Computed values

Nb3C (space group Pmmn)
functional: r2SCAN meta-GGA
C11: 339 GPa
C12: 139 GPa
C13: 140 GPa
C22: 332 GPa
C23: 128 GPa
C33: 367 GPa

Rb3Ti3O(PO4)3(P2O7) (space group Pca2_1)
functional: PBE0
V/N: 13.9 Å³/atom

Zn4B2S6O25 (space group P-3)
functional: r2SCAN meta-GGA
C15: -0.5 GPa

NbSb/amorphous Al2O3 stack
functional: r2SCAN with HSE06 band edges
remark: a learned potential made the glass; doubtful
barrier height ΦBp: 3.88 eV

Cu2NiSn (space group Pmmn)
functional: r2SCAN meta-GGA
D(EF): 0.39 per eV per atom

MgRh2Al (space group P4/mmm)
functional: r2SCAN meta-GGA
imaginary dielectric function ε2 (interband only) at 0.5 eV: 23
imaginary dielectric function ε2 (interband only) at 0.75 eV: 19
imaginary dielectric function ε2 (interband only) at 1 eV: 18
imaginary dielectric function ε2 (interband only) at 1.25 eV: 16
imaginary dielectric function ε2 (interband only) at 1.5 eV: 16
imaginary dielectric function ε2 (interband only) at 2 eV: 15

MnV(PO4)2 (space group P2_1/m)
functional: r2SCAN+U
E_hull: 45 meV/atom
crystal density: 3.46 g/cc

LaTcSiN (space group P4/nmm)
functional: r2SCAN meta-GGA
dip position in the reflection spectrum: 530 nm
reflectance at the dip: 40 %

Y2Rh12As7 (space group P-3)
functional: r2SCAN meta-GGA
formation enthalpy: -0.76 eV per atom

Hf2TiN (space group Immm)
functional: r2SCAN meta-GGA
DOS at EF with SOC: 0.45 per eV per atom
spin-orbit-corrected cohesive energy E_coh: 6.39 eV per atom

KGaGeSe2S2 (space group C2)
functional: PET-OMAD-S+D3(BJ) (machine-learned potential)
speed of sound (shear waves, polycrystal): 1.696 km s⁻¹
Debye temperature (elastic): 192.0 K

MgInMnCl6 (space group P312)
functional: MACE-MPA-0 (machine-learned potential)
polycrystalline shear modulus in the Voigt-Reuss-Hill approximation: 14.35 GPa
Young's modulus (Voigt–Reuss–Hill average): 37.58 GPa
elastic constant C11: 58.43 GPa
elastic constant C12: 29.45 GPa
elastic constant C13: 21.88 GPa
elastic constant C33: 40.02 GPa

CaSnB (space group P-6m2)
functional: r2SCAN meta-GGA
ε1 at 633 nm: 5.4
ε2 at 633 nm: 5.0

CaInF5 (space group C2/c), electrons as charge carriers
functional: HSE06 + SOC
S at carrier concentration 1e+18 cm⁻³ and T = 600 K: -525 uV/K
S at carrier concentration 1e+19 cm⁻³ and T = 600 K: -328 uV/K
S at carrier concentration 1e+20 cm⁻³ and T = 600 K: -147 uV/K

Ag2CuIn4 (space group C2/m), 2 GPa
functional: DFT-LDA
calculated band gap Eg: 0.00 eV

TlGaSiO4 (space group P63)
functional: r2SCAN meta-GGA
E_hull: 0.0 meV/atom
atomisation energy per atom: 5.23 eV per atom
crystal density: 5.64 g/cc
energy of formation including the spin-orbit interaction: -2.209 eV per atom

HfNiRhAl (space group F-43m)
functional: r2SCAN meta-GGA
log-log slope of magnetic moment versus volume: 1.82
B: 186 GPa

ZrNiCd (space group Cmcm)
functional: r2SCAN meta-GGA
imaginary dielectric function ε2 (interband only) at 3 eV: 15
imaginary dielectric function ε2 (interband only) at 5 eV: 6.2

CaIrGe2 (space group Immm)
functional: r2SCAN meta-GGA
ħω_p (intraband, unscreened): 3.32 eV
smallest eigenvalue of the unscreened plasma frequency tensor: 1.66 eV
position of the lowest plasmon resonance: 16.78 eV
−ε′/ε″ (633 nm): 0.13
solar absorptance αs (opaque): 46 %
fraction of daylight transmitted by a 10-nm-thick film: 35 %

amorphous 80In2O3-20Ga2O3 (mol%)
functional: r2SCAN with HSE06's shift
remark: a learned potential made the glass
optical constant n at 633 nm: 2.103

Hf3B2Bi (space group P63/mmc)
functional: r2SCAN meta-GGA
ħω_p (intraband, unscreened): 3.85 eV
smallest eigenvalue of the unscreened plasma frequency tensor: 2.65 eV
position of the lowest plasmon resonance: 18.37 eV
−ε′/ε″ (633 nm): 0.17
solar absorptance αs (opaque): 44 %
fraction of daylight transmitted by a 10-nm-thick film: 27 %

wurtzite aluminum nitride (space group P6_3mc), interstitial Au
functional: r2SCAN with HSE06 band edges
remark: further charges may be stable
(+/-) defect level below the bottom of the conduction band: 1.39 eV

TiFe5 (space group Cmmm)
functional: r2SCAN meta-GGA
L*: 79
CIELAB a* (+ red, − green): 0.00
CIELAB b*: 2
CIELAB chroma C*: 2

SrPtAgGa2 (space group P4/nmm)
functional: r2SCAN meta-GGA
number of electrons in occupied 5d states per Pt atom: 9.1
barycentre of the filled part of the Pt 5d band referenced to the Fermi energy: -3.51 eV
number of electrons in occupied 4d states per Ag atom: 9.8
barycentre of the filled part of the Ag 4d band referenced to the Fermi energy: -5.15 eV
number of electrons in occupied 4s states per Ga atom: 1.4
barycentre of the filled part of the Ga 4s band referenced to the Fermi energy: -6.41 eV